| formula | space group | theory | result |
|---|---|---|---|
| KScVCl6 | P-31c | r2SCAN+U+rVV10 shifted to the HSE06 gap | real part of the refractive index at 589 nm with the electric field perpendicular to c 1.77; refractive index along the c axis at 589 nm 1.73 |
| tetragonal AlIn3Ti4 | P4/mmm, No. 123 | DFT (r2SCAN) | mean Bader atomic volume of titanium 13.8 Å3; mean Bader atomic volume of indium 24.0 Å3; mean Bader atomic volume of aluminum 19.7 Å3 |